| Formula | Symmetry | Functional | Remark | Result |
|---|---|---|---|---|
| HfCoNiSi₂ | #119 | DFT (PBEsol) | - | unit cell volume (10 atoms) 131.0 Å³ |
| Ba₁₀Au₃I₁₇ | #11 | r²SCAN+rVV10 | - | unit cell volume (Z = 2) 2404 Å³ |
| Nd₃Ni₁₃B₂ | #191 | r²SCAN0 | - | unit cell volume 241.9 Å³; number of atoms in the cell 18 |
| RbZr₄TaO₂N₄ | #187 | r2SCAN meta-GGA | - | unit cell volume (Z = 1) 152.4 Å³ |
| MgZnO₂ | #156 | DFT-LDA | - | unit-cell volume 45.54 Å³; number of formula units Z 1 |
| ScCoIr₂B₂ | #66 | PET-OMat-S (machine-learned potential) | - | unit cell volume (Z = 4) 293.6 Å³ |
| BaWO3F2 | P21/c | r2SCAN meta-GGA | - | cell volume V 460.9 Å³; number of formula units Z 4 |
| GaAlN₂ | #166 | PET-MAD-S 1.6 (machine-learned potential) | - | cell volume V (hexagonal axes) 211.2 Å³; number of formula units Z 6 |
| KIn₃Cr₂V₂Cl₁₂ | #5 | r2SCAN meta-GGA | - | conventional cell volume (40 atoms) 972.8 Å³ |
| CuMgVO₄ | #63 | r2SCAN meta-GGA | - | cell volume (28 atoms) 307.2 Å³ |
| Na2Bi2HfTi2O10 | P21/c | r²SCAN+rVV10 | - | conventional cell volume (34 atoms) 431.8 Å³; volume per atom 12.70 Å³ |
| AgBiF₄ | #123 | PET-OMAD-S (machine-learned potential) | - | unit-cell volume (6 atoms) 90.38 Å³ |
| Pt3IrAl4 | R3 | PET-OMat-S (machine-learned potential) | - | unit cell volume (hexagonal axes) 351.7 Å³; number of formula units Z 3 |
| WCo₂Ni | #139 | EAM (force field) | doubtful: it relaxed to a cell whose proportions differ from the given one's by over 8% | volume of the unit cell 96.67 Å³; number of atoms in the cell 8; volume per atom 12.08 Å³ |
| ordered Ba₀.₅Sr₀.₅HgO₂ | #166 | r2SCAN meta-GGA | - | conventional cell volume (hexagonal axes, 24 atoms) 527.0 Å³ |
| K₂CaMgP₂ | #72 | HSEsol | - | cell volume (24 atoms) 658.8 Å³ |
| Hf₅Tl₂B₈ | #187 | DFT (PBEsol) | - | unit cell volume 185.9 Å³; number of atoms in the cell 15 |
| Sc2Ge2Te5 | P-3m1 | rev-vdW-DF2 | - | unit cell volume (9 atoms) 256.9 Å³; volume per atom 28.54 Å³ |
| GdNb₃WC₅ | #160 | r2SCAN meta-GGA | - | unit cell volume (hexagonal axes) 355.2 Å³; number of formula units Z 3 |
| BiCu₂O₂(PO₄) | #62 | r2SCAN meta-GGA | - | cell volume 477.6 Å³; number of formula units Z 4 |
| VCrGe | #62 | r2SCAN meta-GGA | - | cell volume V (Z = 4) 170.3 Å³ |
| DyMo₂Al₄ | #139 | r2SCAN meta-GGA | - | cell volume (14 atoms) 240.1 Å³ |
| CaNiF₆ | #148 | DFT-LDA | - | volume of the unit cell (hexagonal axes, 24 atoms) 268.5 Å³; volume per atom 11.19 Å³ |
| BiCdO₂Br | #62 | HSE06+D3 | - | unit cell volume 376.6 Å³; number of atoms in the cell 20 |